Calculations on Na2O3Rh [C2/m, #12] with r2SCAN yield a Rh 4d orbital occupancy per atom of 7.0, an occupied Rh 4d band centre relative to E_F of -3.32 eV, an O 2p orbital occupancy per atom of 5.0 and an occupied O 2p band centre relative to E_F of -3.62 eV. With r2SCAN, we obtain for YCu2Zn [Pnma] an average QTAIM atomic volume of Y of 15.4 Å³, an average QTAIM atomic volume of Cu of 16.7 Å³ and an average QTAIM atomic volume of Zn of 17.6 Å³.